Computed values

Sc5As3 (No. 62) by DFT (r2SCAN) -> magnetic moment 0.00 μB per formula unit
Pb2CoV2O8 (No. 11) by DFT (r2SCAN) -> total spin moment per formula unit 0.00 μB
Hf12Al4C7 (No. 164) by DFT (r2SCAN) -> M_tot per f.u. 0.00 Bohr magnetons
Cs2WSiN4 (F-43m) by DFT (r2SCAN) -> net magnetic moment 0.00 μB per formula unit